Calculated properties

| Compound | Space group | Case | Method | Remark | Result | experiment |
|---|---|---|---|---|---|---|
| amorphous Si61Mg39 oxide | - | - | r2SCAN+rVV10 | a learned potential made the glass | volumetric mass density 2.616 g/cm³; Young's modulus 79.770 GPa; mean coordination of the cations 4.260; mean nearest-neighbour bond distance 1.792 Å; E_form -2.966 eV atom⁻¹ | - |
| hexagonal Ca1 Pb1 Pd1 | P-62m, no. 189 | - | r²SCAN | - | total DOS at the Fermi energy calculated with SOC 0.41 per eV per atom | - |
| PdPt2Cu6 | R-3m | - | r²SCAN | - | wavelength of the reflectance dip 540 nm; reflectance at the dip 60 % | - |
| hexagonal Ba1 Ga9 Ru2 | P6/mmm, no. 191 | - | r²SCAN | - | Ba 5d contribution to N(EF) in states per eV per Ba atom 0.15; Ru 4d contribution to N(EF) in states per eV per Ru atom 0.53; Ga 4s contribution to N(EF) in states per eV per Ga atom 0.025; Ga 4p contribution to N(EF) in states per eV per Ga atom 0.28 | - |
| BiSeBr | P63mc | - | QSGW | - | calculated VBM–CBM gap 2.45 eV | BiSeBr (Pnma): optical gap 1.54 eV (light polarised E perpendicular to c) |
| triclinic Ge4 La12 S28 Sn1 | P1, no. 1 | - | r²SCAN | - | energy separation between the two highest valence bands 0.01 eV | - |
| Y2MgAu3 | P-3m1 | - | r²SCAN | - | interband imaginary permittivity ε″ at 3 eV 8.2; interband imaginary permittivity ε″ at 5 eV 5.6 | - |
| trigonal Cd2 Mg1 O3 | P-3m1, no. 164 | - | r²SCAN | - | me* (∥ ab) 0.22 mₑ; electron effective mass along c 0.21 mₑ | - |
| orthorhombic manganese orthovanadate | - | - | r2SCAN+U | - | conduction-band effective mass 8.10 mₑ | - |
| tetragonal ordered AlSb0.5P0.5 | I-42d, no. 122 | temperature: 300, mass of: Sb, mass: 31.0 | Boltzmann equation in r2SCAN, with Sb's mass set to 31 | - | off-diagonal share of the phonon thermal conductivity at room temperature from r2SCAN Boltzmann transport with one atomic species assigned a different mass 1.06 %; four-phonon scattering fraction for heat-carrying modes at room temperature from the Boltzmann transport equation with r2SCAN and an altered atomic mass for one element 8.7 %; phonon MFP at 50% κL accumulation at room temperature from the r2SCAN BTE with the atomic mass of one element modified 294.1 nm; κph,a (300 K, r2SCAN BTE, modified mass for one atomic species) 60.71 W/m-K; r2SCAN lattice thermal conductivity κ_lat in the b direction at room temperature from the Boltzmann transport equation with one element's mass altered 60.71 W/m-K; lattice thermal conductivity along the c axis at room temperature (BTE, r2SCAN, one element's mass modified) 57.54 W/m-K | - |
| Rb6CuF12 | R-3 | - | r2SCAN shifted to the HSE06 gap | - | refractive index n (λ → ∞) 1.47; optical dielectric constant 2.15; refractive index at 589 nm 1.49 | - |
| trigonal In1 S3 Si1 | P-31m, no. 162 | - | GW (G₀W₀@r2SCAN) | - | calculated VBM–CBM gap 2.42 eV | - |
| rhombohedral Cu1 Li6 N3 Ni2 | R-3, no. 148 | - | r2SCAN+DMFT at 600 K with a fixed double counting, paramagnetic | - | paramagnetic DMFT band gap 0.0 eV | - |
| triclinic C14H30CoN2O16 | P-1, no. 2 | - | r2SCAN+U+rVV10 | - | C 2p electron count per atom (filled states) 2.6; occupied C 2p band center relative to the valence band maximum -5.51 eV; O 2p electron count per atom (filled states) 4.9; occupied O 2p band center relative to the valence band maximum -3.76 eV | - |
| Pd2In3 | P-3m1 | -1.6% biaxial strain in the (0001) plane | GGA-PBEsol | - | minimum optical phonon frequency ω_min at the Γ point (imaginary modes negative) 95.82 cm^-1 | - |
| tetragonal Bi2 Hf3 Pd4 Sb2 | I-42m, no. 121 | T = 600 K | r²SCAN | - | lattice heat conductivity 2.9 W/m-K; monoisotopic lattice thermal conductivity 2.9 W/m-K; lattice thermal conductivity at a grain size of 100 nm 1.8 W/m-K; lattice thermal diffusivity (D_lat) 1.6 mm²/s; volumetric heat capacity at constant volume 1.76 MJ/(m³ K); heat-capacity-weighted anharmonic phonon linewidth as a percentage of frequency 1.8 | - |
| SrAg6In2 | P4/mmm | - | r²SCAN | - | ⟨V_Bader⟩(Sr) 21.4 Å3; ⟨V_Bader⟩(Ag) 20.5 Å3; ⟨V_Bader⟩(In) 26.9 Å3 | - |
| orthorhombic sodium trichloride | Pnma, no. 62 | - | r2SCAN + SOC | - | valence-band spin-splitting energy 0.00 meV; linear-in-k valence-band spin-splitting parameter 0.00 eV Å; conduction-band spin splitting 0.00 meV; spin-splitting parameter α of the conduction band 0.00 eV Å | - |
| tetragonal Ag1 Nb1 O4 Rb2 | I-4, no. 82 | - | r²SCAN | - | mh* (ab plane) 5.7 mₑ; hole eff. mass (c direction) 2.6 mₑ | - |
| monoclinic Ba2 Bi3 Ca2 | C2/m, no. 12 | - | r2SCAN+rVV10 | - | B/G ratio 1.81; longitudinal elastic wave velocity (vl) 2.89 km/s; sound velocity vT (shear mode) 1.63 km/s; average sound velocity 1.81 km/s; θD 158 K; minimum lattice thermal conductivity κ_min 0.29 W/m-K | - |
| ZrSnO4 | P2/c | (11-1) surface | r²SCAN | - | E_surf 1.31 J/m2 | - |
| D0a Cu3Al(021) covered by hexagonal ZrB2(0001) | - | - | r2SCAN+rVV10 | - | work per unit area to separate the interface into two free surfaces 3.82 J/m2; minimum atom–atom distance between film and substrate 2.55 Å; contact potential difference Φ(ZrB2) − Φ(Cu3Al) -0.07 eV | - |
| cubic strontium aluminate | Fd-3m, no. 227 | - | mTASK | - | conduction-band effective mass 0.39 mₑ | - |
| W2NiP3 | C2/m | (100) surface, 6.1 Å film | PET-OMat-S (machine-learned potential) | - | E_surf 2.12 J/m2 | - |
| dolerophanite (copper oxysulfate) | - | - | r2SCAN and HSE06 | - | optical dielectric constant 3.21; ε_ionic 5.76; refractive index 1.79; birefringence 0.130; reflectance R (hν < Eg) 0.080; electronic polarizability αe 9.65 Å³ per formula unit | refractive index 1.88 (dolerophanite, at 589 nm, greatest principal value) |
| tetragonal ordered Mg0.5Cd0.5Se | P-4m2, no. 115 | - | full matrix elements in PBEsol, on HSE06's bands | - | mobility of electrons from a full-matrix-element calculation 380 cm2/V·s | - |
| Ti4ZnN2 | P63/mmc | - | r²SCAN | the magnetic order is undecided | magnetic moment 0.10 μB per atom | - |
| rhombohedral As1 Ga1 S1 Zn1 | R3m, no. 160 | - | r²SCAN | - | elastic stiffness constant C11 140 GPa; elastic stiffness constant C12 45.4 GPa; elastic stiffness constant C13 36.6 GPa; elastic stiffness constant C33 149 GPa; elastic stiffness constant C44 35.8 GPa; elastic stiffness constant C14 -12.8 GPa | - |
| Ga(IO3)3 | P63 | - | r²SCAN | - | hydrostatic piezoelectric coefficient dh 32.39 pC/N; max. piezoelectric shear coefficient d_shear 39.6 pC/N; highest piezoelectric coupling k² for thickness-shear vibration 31.8 % | - |
| monoclinic indium antimonide | C2/m, no. 12 | start: HSE06 | G₀W₀@HSE06 with spin-orbit coupling | - | G0W0 class margin 0.55 eV; signed inversion gap at the G0W0 level (negative when bands are inverted) -0.55 eV; persistent inversion energy in the single-shot GW approximation -0.55 eV | - |
| VNi3Al2 | P4/mmm | - | r2SCAN + SOC | - | V orbital moment for magnetization along the c axis -0.005 Bohr magnetons; orbital contribution to the V magnetic moment with spins oriented along the a axis -0.005 Bohr magnetons | - |
| trigonal Ca1 O6 Pt1 Te1 | P312, no. 149 | p-type conduction | r2SCAN + SOC | The holes are so heavy that they may hop rather than move in bands, which the calculation assumes | thermopower S with 1e+18 carriers/cm³ at 600 K 847 μV/K; thermopower S with 1e+19 carriers/cm³ at 600 K 649 μV/K; thermopower S with 1e+20 carriers/cm³ at 600 K 450 μV/K; thermopower S with 1e+21 carriers/cm³ at 600 K 250 μV/K | - |